Computed values

At the DFT (r2SCAN) level, Hf3CoRu2 (space group P4/mmm) shows an interband ε2 averaged over 800–2500 nm of 18.

At the DFT (r2SCAN) level, ZrNbC2 (space group R-3m) (spin-orbit: if heavy) shows a ρph(300 K) along the best-conducting direction (r2SCAN, SOC-corrected where applicable) of 20.12 μΩ·cm, a resistivity along the most resistive direction divided by that along the least resistive (r²SCAN, any spin-orbit correction included) of 1.19, a r2SCAN Ziman electron-phonon resistivity at 77 K, SOC-corrected where applicable of 2.07 μΩ·cm, a relative temperature coefficient of the electron-phonon resistivity, d(ln ρ)/dT, at room temperature of 0.450 % per K, a τ_Drude (300 K, r2SCAN, SOC-corrected where applicable) of 6.7 fs and a Drude plasma energy at the r2SCAN level, with any correction for the spin-orbit interaction of 5.69 eV.

According to DFT (r2SCAN), Ca2YRh4Sb3 (space group P-4m2) has a DOS at the Fermi level of 0.44 per eV per atom.

According to DFT (r2SCAN), Nb2Ru4Zn3 (space group P-3m1) has a 4d-projected electron count per Nb site in the occupied bands of 4.2, an occupied Nb 4d band centre relative to EF of -2.94 eV, a 4d-projected electron count per Ru site in the occupied bands of 7.5, an occupied Ru 4d band centre relative to EF of -2.50 eV, a 3d-projected electron count per Zn site in the occupied bands of 9.9 and an occupied Zn 3d band centre relative to EF of -7.19 eV.

According to hybrid DFT (HSE06), C8H7NO4S (space group P-1) has a calculated minimum vertical gap between the valence and conduction bands of 2.69 eV and a bandgap calculated with spin–orbit coupling (SOC) of 2.66 eV.

According to r2SCAN+rVV10, a-Hf0.66Si0.29Al0.05O1.97 (remark: a learned potential made the glass) has a mass density (ρ) of 7.044 g/cc, an E of 122.815 GPa, a ⟨CN_cation⟩ of 5.550, an avg. bond length of 1.991 angstrom and a formation energy E_f of -3.454 eV atom⁻¹.

According to r2SCAN+rVV10, TlBr (space group Cmcm) has an E_exf of 22.7 meV/Å^2, an energy cost per atom of exfoliating a layer of 121 meV atom⁻¹, a monolayer ionization potential of 5.51 eV and an electron affinity of an isolated layer of 2.06 eV.

At the HISS level, SrPtAl2 (space group R-3m) shows a DOS within ~0.2 eV of EF of 0.534 states/eV per atom and an avg. Fermi velocity vF of 4.570 10⁵ m/s.

At the r2SCAN+rVV10 level, C12H4Cl4O2 (space group P-1) shows a ΔHf of -0.12 eV atom⁻¹.

At the rev-vdW-DF2 level, PtCu2 (space group Cmcm) shows a DOS within ~0.2 eV of EF of 0.357 states/eV per atom.

At the r2SCAN+rVV10 with HSE06 band edges level, a film of orthorhombic Ba2In2O5(100) on cubic SrTiO3(100) shows a barrier height for holes going from Ba2In2O5 to SrTiO3 of 0.390 eV and a barrier height for electrons going from SrTiO3 to Ba2In2O5 of -0.766 eV.

According to PET-OMat-S (machine-learned potential), Al4MnCu (space group P4/mmm) has an elastic stiffness coefficient c44 of 105.3 GPa and an isotropic Poisson ratio (VRH) of 0.282.

At the rVV10 level, C2N2O6S2 (space group C2/c) shows a minimum optical phonon frequency ω_min at the Γ point (imaginary modes negative) of 48.86 cm-1.

According to r2SCAN, on the structure from HSEsol, pyrite-type magnesium ditelluride (space group Pa-3) has an ε∞ (r2SCAN) of 8.74.

According to DFT (r2SCAN), TaNbAs2P2 (space group Cm) has an a of 9.119 angstrom, a lattice parameter b of 3.354 angstrom, a unit cell dimension c of 7.678 angstrom, a calculated density of 7.881 g/cc, an average nearest-neighbor distance of 2.521 angstrom and a conventional unit cell angle β of 119.4 degrees.

At the DFT (r2SCAN) level, LiSrLaF6 (space group P3) shows an energy above the hull (EAH) of 45 meV atom⁻¹, a cohesive energy of 5.47 eV atom⁻¹ and a calculated density of 4.89 g/cc.

According to r2SCAN+rVV10, Bi2OS2 (space group C2/m) has a modulus of elasticity in shear of 17.2 GPa, an E of 43.8 GPa, a transverse contraction ratio of 0.27, a calculated density of 7.11 g/cc, a modulus of hydrostatic compression of 29.1 GPa and an A^U of 3.9.

At the r2SCAN+rVV10 level, a configurationally random alloy of GaxMn1−xSb (x = 0.633) (space group F-43m) shows an average gallium–antimony nearest-neighbour (NN) separation of 2.65 angstrom and an average manganese–antimony nearest-neighbour (NN) separation of 2.67 angstrom.

At the DFT (r2SCAN) level, RbSc3In3(NO2)F20 (space group Pm) shows a modulus of elasticity in shear of 29 GPa and an E of 71 GPa.

At the CHGNet 0.3.0 (machine-learned potential) level, Cu2In (space group Cmcm) (+0.5% biaxial strain in the (001) plane) shows a minimum optical phonon frequency ω_min at the Γ point (imaginary modes negative) of 28.02 cm-1.

According to DFT (r2SCAN), MgRuGa2 (space group P21/c) (remark: metallic, and in good metals electrons carry most of the heat) has a Pugh's ratio B/G of 2.23, a longitudinal speed of sound of 5.01 km/s, a transverse acoustic velocity of 2.65 km/s, an average speed of sound of 2.97 km/s, a ΘD of 347 K and a minimum lattice contribution to the thermal conductivity of 0.89 W/(m K).

At the DFT (r2SCAN) level, Pd3Si (space group P42/n) shows a ΔHf of -0.57 eV atom⁻¹. In the lab, Pd3Si (Pnma) shows a formation enthalpy of -253 kJ/mol (298 K).

According to strained cells' levels (r2SCAN, without spin-orbit coupling), MgGeAs2 (space group I-42d) has a hole deformation potential of 1.9 eV.

At the HSE06+SOC level, the GaAs/Al0.25Ga0.75As0.6875Sb0.3125 heterojunction, coherently strained to (001)-oriented GaAs shows a barrier height for electrons going from GaAs to Al0.25Ga0.75As0.6875Sb0.3125 of 0.301 eV, a barrier height for holes going from GaAs to Al0.25Ga0.75As0.6875Sb0.3125 of -0.360 eV, a calculated energy gap of GaAs of 1.30 eV and a calculated energy gap of Al0.25Ga0.75As0.6875Sb0.3125 of 1.25 eV.